formula, symmetry, functional, result
FeNi2Rh, "I4/mmm, no. 139", DFT (r2SCAN), field gradient Vzz (Fe) 1.18 ×10²¹ V/m²; field gradient's asymmetry (Fe) 0.00; field gradient Vzz (Ni) -1.97 ×10²¹ V/m²; field gradient's asymmetry (Ni) 0.00; quadrupole coupling size (Ni) 7.70 MHz; highest NQR line (Ni) 3.85 MHz
La2Ni4GaGe3, "P-4m2, no. 115", DFT (r2SCAN), field gradient Vzz (La) 4.53 ×10²¹ V/m²; field gradient's asymmetry (La) 0.40; quadrupole coupling size (La) 22.6 MHz; highest NQR line (La) 4.76 MHz; field gradient Vzz (Ga) -5.55 ×10²¹ V/m²; field gradient's asymmetry (Ga) 0.00
weberite-type La3TaO7, -, DFT (r2SCAN), field gradient Vzz (Ta) 24.5 ×10²¹ V/m²; field gradient's asymmetry (Ta) 0.54; quadrupole coupling size (Ta) 1879 MHz; highest NQR line (Ta) 390 MHz
aurous sulfide, "Pn-3m, no. 224", DFT (r2SCAN), field gradient Vzz (S) 0.00 ×10²¹ V/m²
SrPd3S4, Pm-3n, DFT (r2SCAN), field gradient Vzz (Sr) 0.00 ×10²¹ V/m²; field gradient Vzz (S) -18.0 ×10²¹ V/m²; field gradient's asymmetry (S) 0.00; quadrupole coupling size (S) 30.2 MHz; highest NQR line (S) 15.1 MHz
Sr2PdZn4Si3, "P-4m2, no. 115", DFT (r2SCAN), field gradient Vzz (Sr) 1.47 ×10²¹ V/m²; field gradient's asymmetry (Sr) 0.10; quadrupole coupling size (Sr) 10.8 MHz; highest NQR line (Sr) 1.80 MHz; field gradient Vzz (Pd) 8.33 ×10²¹ V/m²; field gradient's asymmetry (Pd) 0.00
Zr2RhGa, "P21/m, no. 11", DFT (r2SCAN), field gradient Vzz (Rh) 9.87 ×10²¹ V/m²; field gradient's asymmetry (Rh) 0.04; field gradient Vzz (Ga) 7.30 ×10²¹ V/m²; field gradient's asymmetry (Ga) 0.31; quadrupole coupling size (Ga) 30.2 MHz; highest NQR line (Ga) 15.3 MHz
LaAuSe, "P4/nmm, no. 129", r2SCAN+rVV10, field gradient Vzz (Se) -2.64 ×10²¹ V/m²; field gradient's asymmetry (Se) 0.00